Calculated properties

Compound	Space group	Method	Result
tetragonal Ag1 Au2 Sn1 Te4	I-42m, no. 121	r²SCAN+rVV10	density of states at the Fermi level 0.44 per eV per atom
Sr10CoFe4Mo5O30	P-1	r²SCAN+U	convex hull distance ΔE_hull 12 meV per atom; mass density 5.64 g/cc